Simulation summary

Bi₂InTl₃Ba₄As₂ (Cm) was studied in r²SCAN, where its unit cell volume (Z = 2) equals 894.1 Å³.